Computed values

When Sc2NiGa8 (P4/mmm) is calculated with DFT-r2SCAN, the reflectance (450 nm) is 64 %, the reflectance (550 nm) is 64 %, the reflectance (633 nm) is 61 % and the reflectance (650 nm) is 61 %.

We ran r²SCAN shifted to the HSE06 gap on Li2GaBO4 (I-4) and found that its onset of direct absorption at 1 per μm is 6.78 eV, its theoretical onset above band gap is 0.20 eV, its onset of direct absorption at 10 per μm is 7.14 eV, its direct absorption at 589 nm is 0.00 per μm and its efficiency of an ideal solar cell 0.5 μm thick by direct absorption is 0.0 %.

When Na$_2$SnSe$_3$ (No. 14) is calculated with r²SCAN+rVV10, the electron density of states mass is 0.34 m_e, the effective density of conduction states at 300 K is 4.9e+18 per cm³, the distance to the next conduction band is 0.31 eV, the hole mass is 0.98 m_e, the hole density of states mass is 1.1 m_e and the effective density of valence states at 300 K is 3e+19 per cm³.

We ran r²SCAN+rVV10 on Rb2Na2TeS (P4mm) and found that its energy above hull is 26 meV/atom, its cohesive energy is 2.81 eV/atom, its density is 3.27 g/cm³ and its formation energy with spin-orbit coupling is -1.223 eV/atom.